Simulation summary

crystal  symmetry  functional  result
C10H6Br2AuI4N2  P-1  HSE06+D3(BJ)  cell volume V 441.4 Å³; number of formula units Z 1
N2H8K3Al4TaF22  P1  HSE06  unit-cell volume 485.2 Å³; number of atoms in the cell 40; volume per atom 12.13 Å³
Co3WTi4  P4/mmm  HSEsol  cell volume V (8 atoms) 105.9 Å³
SnCoZr  P-62m  PBE  unit cell volume 159.4 Å³; number of atoms in the cell 9; volume per atom 17.71 Å³
GeC3O8  C2  PBEsol  unit cell volume 213.1 Å³; number of atoms in the cell 24
VPt5Ag2  I4/mmm  r2SCAN  volume of the unit cell 246.7 Å³; number of formula units Z 2
SnPtCuSc  F-43m  OFR2  unit cell volume 268.0 Å³; number of atoms in the cell 16
zinc gallium selenide (ZnGa2Se4)  C2  PBE+D3(BJ)  volume of the unit cell 339.1 Å³; number of atoms in the cell 14
C5H9NO5Rh  P-1  r2SCAN+rVV10  unit-cell volume (42 atoms) 393.1 Å³
Ba4AlInSn2As2  Pm  GAM  unit cell volume (10 atoms) 398.6 Å³
NbHfSi  I4/mmm  r2SCAN  volume of the unit cell (12 atoms) 212.5 Å³
NiMg4O5  Fdd2  r2SCAN  unit cell volume (320 atoms) 3021 Å³
Sc4MgH6  I4/mmm  r2SCAN  unit-cell volume 256.7 Å³; number of atoms in the cell 22
PdRb2Se2  Immm  HSE06  volume of the conventional unit cell (10 atoms) 298.4 Å³
CoV  Pm-3m  vdW-DF2  unit cell volume (2 atoms) 25.63 Å³
Ir4U3Ge4  P-4m2  r2SCAN  unit cell volume 212.5 Å³; number of formula units Z 1
ScY3S6  Pnnm  r2SCAN  unit cell volume (40 atoms) 841.2 Å³; volume per atom 21.03 Å³
Ni3CoFe4  P4/mmm  PBEsol  cell volume V 86.15 Å³; number of atoms in the cell 8; volume per atom 10.77 Å³
Al5IrAs4Te2  P42/mmc  r2SCAN  unit cell volume 583.9 Å³; number of atoms in the cell 24
Pb2SeTe  Pmm2  GFN1-xTB (tight binding)  unit cell volume 115.8 Å³; number of formula units Z 1
Ni3Ta2P  P63/mmc  r2SCAN  unit-cell volume 150.8 Å³; number of atoms in the cell 12
GaLiSTe  Cc  HSE06  unit cell volume 394.0 Å³; number of formula units Z 4
AlIn3SbAs3  Pmm2  r2SCAN  unit-cell volume 228.7 Å³; number of formula units Z 1
Zn2Mg3O5  C2/m  PBEsol  conventional cell volume (20 atoms) 190.1 Å³; volume per atom 9.503 Å³